Co$_2$As (space group Fm-3m, No. 225) / DFT (r2SCAN) / orbital-resolved DOS at E$_F$ for Co 3d (eV⁻¹ per Co atom): 0.64 / orbital-resolved DOS at E$_F$ for As 4s (eV⁻¹ per As atom): 0.023 / orbital-resolved DOS at E$_F$ for As 4p (eV⁻¹ per As atom): 0.12
CaLaPtZn (space group Amm2, No. 38) / DFT (r2SCAN) / orbital-resolved DOS at E$_F$ for Ca 3d (eV⁻¹ per Ca atom): 0.40 / orbital-resolved DOS at E$_F$ for La 5d (eV⁻¹ per La atom): 0.91 / orbital-resolved DOS at E$_F$ for La 4f (eV⁻¹ per La atom): 0.081 / orbital-resolved DOS at E$_F$ for Pt 5d (eV⁻¹ per Pt atom): 0.089 / orbital-resolved DOS at E$_F$ for Zn 3d (eV⁻¹ per Zn atom): 0.006